r2SCAN meta-GGA predicts that Ca3Cu8Ag [R3m] has a hyperbolic spectral bandwidth Δ(ħω) of 0.00 eV and a mean imaginary part of the interband dielectric function from 800 to 2500 nm of 41.

r2SCAN meta-GGA predicts that the Mössbauer hyperfine parameters of 119Sn in trigonal WSnSrO6 [No. 163] has a Sn Mössbauer shift δ (w.r.t. CaSnO3 or SnO2) of 0.14 mm/s, a Sn quadrupole splitting of -0.19 mm/s, an EFG V_zz (Sn) of 2.26 ×10²¹ V/m² and a Sn-site field-gradient asymmetry parameter of 0.00.